{"compound": "BaBiO2I", "space_group": "Cmcm", "method": "G0W0@r²SCAN, before the exciton", "calculated G0W0 band gap without excitonic effects [eV]": 4.50}
{"compound": "Cs2PbO3", "space_group": "No. 63", "method": "G0W0@r²SCAN, before the exciton", "calculated G0W0 band gap without excitonic effects [eV]": 3.43}
{"compound": "KTaCl6", "space_group": "I-4", "method": "G0W0@r²SCAN, before the exciton", "calculated G0W0 band gap without excitonic effects [eV]": 5.30}
{"compound": "Ca2ZrSi4O12", "space_group": "No. 11", "method": "G0W0@r²SCAN, before the exciton", "calculated G0W0 band gap without excitonic effects [eV]": 8.08}
{"compound": "Cs3AlO3", "space_group": "P21/c", "method": "G0W0@r²SCAN, before the exciton", "calculated G0W0 band gap without excitonic effects [eV]": 4.89}
{"compound": "LiZn2InSe4", "space_group": "No. 82", "method": "G0W0@r²SCAN, before the exciton", "calculated G0W0 band gap without excitonic effects [eV]": 2.68}
{"compound": "Li3TaSe4", "space_group": "No. 215", "method": "G0W0@r²SCAN, before the exciton", "calculated G0W0 band gap without excitonic effects [eV]": 4.61}
{"compound": "CsNa2PS4", "space_group": "I-42m", "method": "G0W0@r²SCAN, before the exciton", "calculated G0W0 band gap without excitonic effects [eV]": 4.97}
{"compound": "Na2TiO3", "space_group": "No. 15", "method": "G0W0@r²SCAN, before the exciton", "calculated G0W0 band gap without excitonic effects [eV]": 6.42}
{"compound": "MgHSCl", "space_group": "No. 186", "method": "G0W0@r²SCAN, before the exciton", "calculated G0W0 band gap without excitonic effects [eV]": 6.32}
{"compound": "CaGe(PO4)2", "space_group": "No. 15", "method": "G0W0@r²SCAN, before the exciton", "calculated G0W0 band gap without excitonic effects [eV]": 7.94}
{"compound": "jadeite-type NaAlGe2O6", "space_group": "C2/c", "method": "G0W0@r²SCAN, before the exciton", "calculated G0W0 band gap without excitonic effects [eV]": 6.64}
{"compound": "NaAlS2", "space_group": "No. 122", "method": "G0W0@r²SCAN, before the exciton", "calculated G0W0 band gap without excitonic effects [eV]": 5.74}